When WO3 (P21/c) is measured, the electron mass is 0.9 m_e (298 K, approximate value). According to DFT-r2SCAN, β-tungsten trioxide [Pbcn] has an electron mass parallel to the a-axis of 0.27 mₑ, an electron effective mass along c of 0.33 mₑ and an electron effective mass me* along the b direction of 39 mₑ.

According to r2SCAN+rVV10, CsBiBe₂Br₈ [R-3] has an in-plane electron effective mass m*ab of 2.4 mₑ and an electron effective mass along c of 5.7 mₑ.